Computed values

rhombohedral BaTiO3 (R3m, No. 160), O_i center by r²SCAN with HSE06 band edges (remark: further charges may be stable) → no. of unpaired e⁻ (charge +1) 1, no. of unpaired e⁻ (charge 0) 0.00, no. of unpaired e⁻ (charge -2) 0.00